DFT results

Compound; Symmetry; Functional; Strongest Raman line efficiency [×10⁻⁹ per cm per sr]; Total Raman efficiency [×10⁻⁹ per cm per sr]
ScPd; Pm-3m; r2SCAN meta-GGA; 0; 0